monoclinic LiYW2O8 (lithium yttrium tungsten oxide) in P2/c, (011) face, O termination above half a layer of Li2O2 and W
functional: DFT (r2SCAN)
outer atoms move out from slab middle (O): 0.00 Å

hexagonal Zr-Tc compound ZrTc2 in P63/mmc
functional: DFT (r2SCAN)
energy of formation: -0.35 eV per atom

orthorhombic Mg3TiO2(BO3)2 in Pmc21, hole carriers
functional: r²SCAN + SOC
remark: The holes are so heavy that they may hop rather than move in bands, which the calculation assumes
highest power factor over relaxation time (300 K): 11 ×10¹⁰ W/(m K² s)
highest power factor over relaxation time (600 K): 11 ×10¹⁰ W/(m K² s)
highest power factor over relaxation time (900 K): 10 ×10¹⁰ W/(m K² s)

MgHgSe2 in P3m1, (11-20) surface, ending in MgHgSe2 over MgHgSe2
functional: r²SCAN+rVV10
calculated gap at face: 0.67 eV

tetragonal MgCd7Te8 (magnesium cadmium telluride) in I-42m, Al replacing Cd (AlCd) (site 3 of 3), 1 in 14
functional: PET-OMat-S (machine-learned potential)
substitution energy: 0.45 eV

tetragonal Ba2Mg3ZnGe4 (barium magnesium zinc germanide) in P-4m2
functional: DFT (r2SCAN)
absorption of a small sphere in water (400 to 700 nm): 11 μm²/μm³
absorption of a small sphere in water (700 to 1350 nm): 9.0 μm²/μm³

ZrOsSi in Pnma
functional: DFT (r2SCAN)
elastic constant (C11): 328 GPa
elastic constant (C12): 112 GPa
elastic constant (C13): 172 GPa
elastic constant (C22): 336 GPa
elastic constant (C23): 183 GPa
elastic constant (C33): 351 GPa

tetragonal Ca2FeAlPO3 in P4/nmm
functional: DFT (r2SCAN)
volume: 12.8 Å³ per atom

tetragonal Zr2Ni(101)/tetragonal Sr2ZnN2(110)
functional: r²SCAN+rVV10
remark: this method failed a lab check: work of separation
work of separation: 2.20 J/m²

rhombohedral La2Rh3Ge (lanthanum rhodium germanide) in R-3m, -3% biaxial strain in the (0001) plane
functional: DFT (PBEsol)
volume: 17.7 Å³ per atom

monoclinic IrSiO4 in C2
functional: DFT (r2SCAN)
volume: 11.4 Å³ per atom

monoclinic Sr3Ga2As4 (strontium gallium arsenide) in C2/c
functional: r²SCAN+rVV10
mean on site force constant (Sr): 68 N/m
mean on site force constant (Ga): 121 N/m
mean on site force constant (As): 113 N/m